DFT results

At the DFT (r2SCAN) level, the bismuth titanium tungsten oxide Bi6Ti3WO18 (P1, triclinic) shows an average Bi Bader charge of 2.00 e, an average Ti Bader charge of 2.31 e, an average W Bader charge of 3.12 e and an average O Bader charge of -1.22 e.

According to DFT (r2SCAN), the strontium lanthanum tungsten oxide SrLa2WO7 (P21/c, monoclinic) has a number of electrons in occupied 2p states per O atom of 4.9 and an occupied O 2p band centre relative to the VBM of -1.90 eV.

According to DFT (r2SCAN), the (011) surface plane of copper selenide Cu2Se3 (Pmma, orthorhombic) has a surface energy σ of 0.3 J m⁻².

According to DFT (r2SCAN), the potassium scandium plutonium sulfide K3Sc2PuS6 (C2/m, monoclinic) has a distance between the nearest scandium and sulfur atoms of 2.63 Å, a distance between the nearest plutonium and sulfur atoms of 2.78 Å and a distance between the nearest potassium and sulfur atoms of 3.09 Å.

According to optB88-vdW, the zinc silver selenide Zn8AgSe9 (R3m, rhombohedral) (long dopant–dopant distance) (remark: doubtful: it includes the strain energy of another functional's geometry) has an E_int of the pair (< 0 for attraction) of -0.108 eV.

At the r2SCAN+U level, WP4O12 (C2/c) shows an E above hull of 10 meV/atom and a ρ of 3.57 g/cm3.

According to r2SCAN+rVV10, Rb3PaGe2Te6 (C2/m, monoclinic) has a mean Rb Bader volume of 30.0 Å3, a mean Pa Bader volume of 22.6 Å3, a mean Ge Bader volume of 20.9 Å3 and a mean Te Bader volume of 45.6 Å3.

At the DFT (r2SCAN) level, Mg3Zn2Ga2 (Immm) shows a plasma frequency ωp of 6.98 eV, an rms band velocity at the Fermi level of 11.1 ×10⁵ m/s, a ρλ of 12.0 ×10⁻¹⁶ Ω m², an ωp,min of 4.97 eV, a maximum plasma energy ħω_p of 8.94 eV and a product of bulk resistivity and mean free path (ρ0λ) along the optimal axis of 8.54 ×10⁻¹⁶ Ω m².

According to G0W0 with spin-orbit coupling, Hg3O(AsO4) (P21/c, monoclinic) has a calculated band gap Eg of 3.0 eV.

At the DFT (LDA) level, the (100) surface plane of thallium indium bromide Tl4InBr5 (I4/m, tetragonal) (10.3 Å thin film) shows a surface electron affinity of 3.3 eV.

According to DD-RSH-CAM, a La atom occupying a Hg lattice site (La_Hg) in Cu2HgSiTe3Se (Cm, monoclinic) has an E(1+/0) - E_VBM of 0.89 eV and an E_CBM - E(1+/0) of 0.00 eV.

At the DFT (r2SCAN) level, CaRh2GeSi (P4/nmm, tetragonal) shows a distance between the nearest rhodium and silicon atoms of 2.36 Å, a distance between the nearest rhodium and germanium atoms of 2.49 Å and a distance between the nearest calcium and rhodium atoms of 3.16 Å.

According to DFT (r2SCAN), TiPt3Cu2 (Cmmm) has a DOS near EF (about ±0.2 eV) of 0.370 states/eV per atom.

According to DFT (r2SCAN), intermetallic Ti5Ir4Ga (P4/mmm, tetragonal) has a Vzz(Ga) of -1.53 ×10²¹ V/m², an EFG asymmetry parameter η at the Ga site of 0.00, a magnitude of CQ(Ga) of 6.32 MHz and a highest ν_NQR(Ga) of 3.16 MHz.

According to hybrid DFT (HSE06), the strontium calcium iron oxide SrCaFeO4 (I4mm, tetragonal) has a calculated band gap Eg of 0.0 eV.

According to r2SCAN + spin-orbit coupling, monazite-type BiPO4 has a VB spin splitting of 0.00 meV, a valence-band spin-splitting coefficient α of 0.00 eV Å, a spin-orbit-induced spin splitting in the conduction band of 0.00 meV and a conduction-band spin-splitting constant α of 0.00 eV Å.

At the DFT (r2SCAN) level, intermetallic IrPd8Pt2 (C2/m, monoclinic) shows a number of electrons in occupied 5d states per Ir atom of 7.8, a normalized first moment of the occupied Ir 5d projected density of states about EF of -2.91 eV, a number of electrons in occupied 4d states per Pd atom of 9.2, a normalized first moment of the occupied Pd 4d projected density of states about EF of -2.82 eV, a number of electrons in occupied 5d states per Pt atom of 8.9 and a normalized first moment of the occupied Pt 5d projected density of states about EF of -3.05 eV.

At the DFT-PBEsol level, AgZnAsO4 (I-4, tetragonal) (+0.75% (001) biaxial strain) shows a lowest optical phonon frequency at Γ (imaginary shown as negative) of 46.01 1/cm, an average high-frequency dielectric constant of 3.958, a zero-frequency electronic refractive index (directional average) of 1.990 and a double refraction (ne − no) of -0.097.

At the r2SCAN+SOC level, a Sr atom occupying a Ba lattice site (Sr_Ba) in intermetallic BaMgAg2In (I-4m2, tetragonal) (sublattice concentration 1/5) shows a DOS near EF (about ±0.4 eV) of 0.539 states/eV per atom.

According to r2SCAN+U, the cesium nickel palladium fluoride CsNiPdF5 (Imma, orthorhombic) (at a temperature of 300 K) has a single-grain lattice thermal conductivity κl (a axis, 100 nm grain) of 0.60 W/(m·K), a κL along b in a single 100 nm grain of 1.3 W/(m·K) and a c-axis lattice thermal conductivity of a single 100 nm grain of 1.2 W/(m·K).

At the hybrid DFT (HSE06) level, C10H5FO3 (P-1, triclinic) shows a calculated band gap Eg of 2.9 eV.

At the r2SCAN+U level, Ca3MgFe2(CO3)6 (P-1, triclinic) shows a bulk-to-shear modulus ratio of 2.63, a longitudinal elastic wave velocity (vl) of 6.92 km/s, a transverse wave speed cT of 3.47 km/s, an average elastic wave velocity vm of 3.90 km/s, a Debye temperature of 524 K and a minimum lattice thermal conductivity of 1.6 W/(m·K).

At the DFT (r2SCAN) level, Ba3SrRhO6 (R-3c) (at 300 K) shows a cubic anharmonic force as a percentage of the harmonic force at classical thermal displacements of 16, a 100 × τ_4ph⁻¹/τ_total⁻¹ for heat-carrying modes of 4 and a 100 × κC/(κP + κC) of 9.

At the DFT (r2SCAN) level, damiaoite (PtIn2) (+1.5% [110]/[001] shear strain) (remark: without LO-TO splitting) shows a maximum zone-center phonon frequency (no LO-TO splitting) of 138 1/cm.

According to r2SCAN+U, the sodium neptunium fluoride NaNp2F8 (C2/m, monoclinic) has a calculated fundamental gap including spin–orbit effects of 0.00 eV.

At the DFT (r2SCAN) level, Sr5V3O12(O2) (P63/m) (at 300 K) shows a cubic anharmonic force as a percentage of the harmonic force at classical thermal displacements of 16, a 100 × τ_4ph⁻¹/τ_total⁻¹ for heat-carrying modes of 21 and a 100 × κC/(κP + κC) of 43.

According to DFT (r2SCAN), ordered NiGe0.25Si1.75 (P-43m, cubic) has a shear modulus μ of 55 GPa and an elastic modulus (E) of 149 GPa.

According to GW (G0W0 from HSE06), Ge5Te4Se (I4/mmm) has a calculated band gap Eg of 0.4 eV.

At the hybrid DFT (HSE06) level, ordered ZnS0.4Se0.2Te0.4 (Cm, monoclinic) (under biaxial strain of +2% in the (001) plane, other dimensions fixed) (remark: without LO-TO splitting) shows a maximum zone-center phonon frequency (no LO-TO splitting) of 292 1/cm.

At the r2SCAN+U shifted to the HSE06 gap level, Li2MgNiF6 (R3) shows a long-wavelength limit of the optical refractive index n∞ of 1.44, a high-frequency dielectric constant of 2.06, a n(589 nm) of 1.44, a long-wavelength birefringence of 0.002, a birefringence at a wavelength of 589 nm of 0.002 and a Vd of 97.

According to DFT (r2SCAN), intermetallic MgIrCuSn (F-43m, cubic) has an unscreened plasma energy of the conduction electrons of 6.80 eV, a fraction of incident sunlight absorbed by an opaque specimen of 36 %, a daylight transmittance of a 10 nm film of 39 % and a mean interband ε″ (800–2500 nm) of 19.

According to DFT (r2SCAN), the calcium silver phosphide CaAgP (Pnma, orthorhombic) (at a temperature of 300 K) has a cubic anharmonic force as a percentage of the harmonic force at classical thermal displacements of 20, a 100 × τ_4ph⁻¹/τ_total⁻¹ for heat-carrying modes of 18 and a 100 × κC/(κP + κC) of 10.